r²SCAN gives a neutral vacancy on the Si sublattice in ordered Ge0.75Si0.25 [#115] (Si-rich growth conditions) a formation energy of the unrelaxed defect of 3.40 eV and a change in net magnetisation of 0.0 μ_B.
r2SCAN+rVV10 predicts that the YVO4(100) (zircon structure)/Sn(100) interface (remark: this method failed a lab check: a work of adhesion's change between two substrates) has a reversible work per unit area to separate the interface into two free surfaces of 0.48 J/m^2, a work of adhesion (lesser of the work of separation and twice the metal surface energy) of 0.48 J/m^2 and an angle of contact of 101 °.
HISS gives C49 TiSi2 [Cmcm] (-2% biaxial strain in the (100) plane) a near-Fermi-level density of states (DOS, window half-width ≈ 0.2 eV) of 0.184 states/eV per atom, an E_strained − E_unstrained of 11.25 meV/atom and an average of the two in-plane principal stresses (tension taken as positive) of -6.715 GPa.
G0W0+BSE predicts that lithium azide [#166] has an Eb (lowest direct exciton) of 3.261 eV and a refractive index n at 589 nm with electron-hole interaction of 1.696.
r2SCAN with HSE06 band edges predicts that Hg vacancy in HgCd2O3 [R-3m] (remark: further charges may be stable) has a (2+/+) defect level above the top of the valence band of 0.34 eV and a (2+/+) defect level below the bottom of the conduction band of 0.97 eV.
r2SCAN+rVV10 gives ordered Hf0.75Zr0.25S2 [#166] a vib. free energy (50 K) of 39 meV/atom, a vib. free energy (100 K) of 36 meV/atom, a vib. free energy (200 K) of 20 meV/atom, a vib. free energy (298 K) of -6 meV/atom, a vib. free energy (600 K) of -127 meV/atom and a vib. free energy (1000 K) of -346 meV/atom.
r²SCAN predicts that ordered Zr1.5Ti0.5Pd [#99] has a 4d orbital population per Zr atom (occupied states) of 3.1, an occupied Zr 4d band center relative to the Fermi level of -1.71 eV, a 3d orbital population per Ti atom (occupied states) of 2.8, an occupied Ti 3d band center relative to the Fermi level of -1.43 eV, a 4d orbital population per Pd atom (occupied states) of 9.2 and an occupied Pd 4d band center relative to the Fermi level of -3.83 eV.
r2SCAN+U predicts that ScGeMoO6 [#102] (temperature: 300 K) has a median phonon mean free path for heat conduction of 43 nm, a median vg of heat-carrying phonons of 4.1 km/s and a thermal-conductivity-weighted median phonon lifetime of 7.5 ps.
r²SCAN gives CoGe [Pnma] a formation energy from the elements of -0.1 eV atom⁻¹.
r2SCAN+D4 predicts that the (01-1) surface of AsTeS2 [#1] has an E_surf of 0.2 J/m^2.
r²SCAN predicts that Ca3SiO [Pnma] has a u_rms(Ca) along a at 298 K of 0.112 Å, an rms displacement of Ca along the b axis at 298 K of 0.109 Å, a root-mean-square displacement of calcium along the c axis at 298 K of 0.108 Å, a u_rms(Si) along a at 298 K of 0.096 Å, an rms displacement of Si along the b axis at 298 K of 0.095 Å and a root-mean-square displacement of silicon along the c axis at 298 K of 0.095 Å.
r2SCAN+rVV10 predicts that the (210) surface of ordered GaSb0.75As0.25 [#215] (terminated by half a layer of SbAs over Ga, from the bulk band edges) has a surface electron affinity of 4.6 eV.